DFT results

According to r2SCAN+U, Sr2FeO3Cl [P4/nmm, no. 129] has a vibrational entropy (50 K) of 12.6 J/(mol K), a vibrational entropy (100 K) of 50.4 J/(mol K), a vibrational entropy (200 K) of 123.9 J/(mol K), a vibrational entropy (298 K) of 179.9 J/(mol K), a vibrational entropy (600 K) of 291.9 J/(mol K) and a vibrational entropy (1000 K) of 378.7 J/(mol K).